DFT results

[DFT-r2SCAN] Fe6H (P4/nmm): unit-cell volume (14 atoms) = 145.2 Å³